Task: estimate the SevenNet-l3i5 (machine-learned potential) result for Ru$_{2}$Lu in Fd$\bar{3}$m.
Answer: unit cell volume 417.8 Å³, number of atoms in the cell 24 and volume per atom 17.41 Å³

Q: What does DFT-PBEsol give for hafnium indium carbide in R3m?
A: The unit cell volume (hexagonal axes, Z = 3) is 206.8 Å³ and the volume per atom is 17.24 Å³.

Task: estimate the DFT-r2SCAN result for HfMg$_{6}$O$_{8}$ in Fm$\bar{3}$m.
Answer: unit cell volume 627.6 Å³ and number of formula units Z 4

Task: estimate the r²SCAN+rVV10 result for Sr$_{2}$AgNaCl$_{6}$ in R3.
Answer: unit cell volume (hexagonal axes) 828.3 Å³ and number of formula units Z 3

Q: What does DFT-HSE06 give for PtRb$_{2}$I$_{4}$Cl$_{2}$ in I4/mmm?
A: The unit cell volume (18 atoms) is 699.1 Å³.

Q: What does DFT-r2SCAN give for RuMgLa$_{2}$Sr$_{2}$O$_{8}$ in P$\bar{1}$?
A: The unit cell volume is 768.3 Å³ and the number of atoms in the cell is 56.

Q: What does EAM (force field) give for CuPdPtCo in F$\bar{4}$3m?
A: The unit cell volume (16 atoms) is 203.7 Å³.

Q: What does MACE-MPA-0 (machine-learned potential) give for AlNbTi$_{2}$ in P4/mmm?
A: The unit cell volume (4 atoms) is 68.94 Å³ and the volume per atom is 17.23 Å³.